Simulation summary

When ZnHg2S2Se [Cmc21, orthorhombic] is calculated with SOGGA11, the volume of the unit cell (Z = 4) is 653.4 Å³. When GaSbN2 [P3m1, trigonal] is calculated with GGA-PBE, the unit cell volume is 68.40 Å³, the number of formula units Z is 1 and the volume per atom is 17.10 Å³. We ran Stillinger-Weber (force field) on 15R-zinc monosulfide and found that its volume of the unit cell (hexagonal axes, Z = 15) is 592.5 Å³. We ran r²SCAN on Pt2ThO4 [I41/a, tetragonal] and found that its cell volume V (28 atoms) is 364.6 Å³.